DFT results

1. CdAl3Sb5 [P63/mmc]: r²SCAN+rVV10 unit cell volume 486.4 Å³, number of formula units Z 2